Simulation summary

* film of Pt(001) on MnP-type NiSi(011): r2SCAN+rVV10 interfacial spacing d 1.06 Å
* beta-LiAsSe2, interstitial H atom: r2SCAN with HSE06 band edges zero-phonon line (ZPL) for electron capture at q = 0 0.65 eV, reorganization energy for electron capture by the q = 0 defect 0.36 eV, mean phonon energy ħω for electron capture at q = 0 57 meV, classical barrier for nonradiative electron capture in the 0 charge state 0.06 eV
* Mn2Ru(CN)6 (manganese(II) hexacyanoruthenate(II)) in P-31m, #162: HSE06 calculated direct band gap 4.60 eV
* Ge1 Li1 Ru1 Ta1 in F-43m, #216, at the lattice parameters of LiTaRuSi: r²SCAN average nearest-neighbor distance 2.604 Å, ⟨d⟩ from the Ge site to its 8 NNs 2.604 Å
* Ag1 Ba1 Ge2 Mg1 in I-4m2, #119: r²SCAN a-axis length 4.583 Å, length of lattice vector c 11.25 Å
* ordered Mg0.5Hg0.5S in P3m1, #156, (11-20) surface, MgHgS2 termination above MgHgS2: r²SCAN surface energy γ 0.4 J m-2
* Se1 Te2 Zn3 in Cc, #9, 300 K: r2SCAN+rVV10 phonon frequency below which 50% of the heat is carried 35 1/cm, phonon frequency below which 90% of the heat is carried 85 1/cm
* Fe1 Ga1 U1 in P-62m, #189, ε = +2.4% along [0001], all other strain components zero: PBEsol average nearest-neighbor distance 2.586 Å, smallest first-neighbour distance of iron 2.515 Å, longest Fe–X distance (X = first-shell neighbor) 2.776 Å
* LiNbO3-type ZnTiO3 in R3c, interstitial O: r2SCAN with HSE06 band edges number of unpaired spins in charge state +2 0.00, number of unpaired spins in charge state +1 1, number of unpaired spins in charge state 0 0.00, number of unpaired spins in charge state -2 0.00
* glassy Si0.85Al0.15O0.733N0.794: r2SCAN+rVV10 (remark: a learned potential made the glass) mass density 2.86 g/cm^3
* Li6MgU2O7N2 in C2/m: r²SCAN volume per atom 10 Å³ per atom
* Ag1 Cu1 Pd4 in P4/mmm, #123: r²SCAN volume per atom 15 Å³ per atom
* Fe4 Ga1 Rh2 Si1 in P-4m2, #115: r²SCAN main component V_zz of the EFG tensor at Si 0.06 ×10²¹ V/m², η_Q(Si) 0.00
* Al8 Mg3 in C2/m, #12: r²SCAN resistivity–mean free path product along the worst axis 8.23 ×10⁻¹⁶ Ω m²
* cubic CoSi2(110) deposited on chalcopyrite AgInTe2(110): r2SCAN+rVV10 (remark: this method failed a lab check: work of separation) W_sep 1.27 J m-2
* Ge2 Mn1 Ni1 Sc1 in I-4m2, #119: r²SCAN maximum local spin magnetic moment μ_spin within a sphere 3.41 Bohr magnetons
* CoPO4 (cobalt(III) phosphate) in Pca21, #29: r2SCAN+U net magnetization 0.0 Bohr magnetons per atom
* Ba2 Mg6 Pd1 Zn1 in Fm-3m, #225: r²SCAN Ba magnetic moment 0.19 Bohr magnetons, Pd magnetic moment 0.09 Bohr magnetons, Zn magnetic moment -0.04 Bohr magnetons
* Cl6 In1 K1 V1 in P-31c, #163: r2SCAN+U+rVV10 VB1–VB2 splitting in the spin channel of the VBM 0.00 eV
* Ta3WV4Ge4 in I4mm: r²SCAN volume per atom 15 Å³ per atom
* Mg2 Pt9 Rh1 in P4/mmm, #123: r²SCAN E_form -0.4 eV per atom
* I4/mmm TiAl3(101) on Immm K2PtS2(011): r2SCAN+rVV10 (remark: this method failed a lab check: work of separation) W_sep 0.701 J m-2
* Hf2 O5 Se2 Y2 in I4/mmm, #139, Nb-on-Hf substitution: HSE06 (1+/0) level relative to the valence band maximum 1.31 eV, (1+/0) level's depth below the conduction band minimum 1.79 eV, (0/1-) level relative to the valence band maximum 2.49 eV, (0/1-) level's depth below the conduction band minimum 0.61 eV
* Ti5Ru3 in P4/mmm: r²SCAN E_form -0.6 eV per atom
* 2H-copper(I) gallium oxide in P63/mmc, #194, 600 K: r²SCAN frequency ω at which the normalized cumulative κ_L of 100 nm grains reaches 50% 122 1/cm, frequency ω at which the normalized cumulative κ_L of 100 nm grains reaches 90% 315 1/cm
* Hf2 Ni4 Sb4 Zr1 in I-42m, #121: r²SCAN highest linear electro-optical (Pockels) coefficient 1.27 pm/V, maximum electro-optic figure of merit n³r 93.6 pm/V, maximum electro-optic figure of merit n³r/ε (ε along the field) 4.40 pm/V
* Ca2 F7 Sr1 in Cm, #8: r²SCAN stiffness matrix element C11 129 GPa, stiffness matrix element C12 71.5 GPa, stiffness matrix element C13 45.2 GPa, stiffness matrix element C22 128 GPa, stiffness matrix element C23 57.6 GPa, stiffness matrix element C33 118 GPa
* ScNi2RuC in P4/mmm: r²SCAN Ni quadrupolar coupling magnitude 7.41 MHz, frequency of the uppermost Ni NQR line 3.71 MHz, main component V_zz of the EFG tensor at Ru -7.70 ×10²¹ V/m², η_Q(Ru) 0.00, Ru quadrupolar coupling magnitude 85.6 MHz, frequency of the uppermost Ru NQR line 25.7 MHz
* Br9 Rb3 Sb2 in P-3m1, #164: HSE06 optical permittivity ε_opt 4.16, refractive index (RI) 2.04, birefringence 0.011, electronic zero-frequency reflectivity R(0) 0.117, high-frequency polarizability α_∞ 60.9 Å³ per formula unit
* CsYO2 in P63/mmc: r²SCAN CBM effective mass 0.48 m₀
* rhombohedral lanthanum aluminum oxide, interstitial La, at the allowed chemical potentials that minimize its formation energy: r2SCAN with HSE06 band edges charge-state +3 formation energy (E_F at the VB maximum) 0.46 eV, charge-state +2 formation energy (E_F at the VB maximum) 4.43 eV, charge-state +1 formation energy (E_F at the VB maximum) 9.50 eV, charge-state 0 formation energy (E_F at the VB maximum) 14.09 eV, charge-state -1 formation energy (E_F at the VB maximum) 19.47 eV
* Cs3 Pm1 Pr2 S6 in C2/m, #12, interstitial H atom, at the allowed chemical potentials that minimize its formation energy: r2SCAN+rVV10 with HSE06 band edges formation energy for E_F in the middle of the band gap 1.30 eV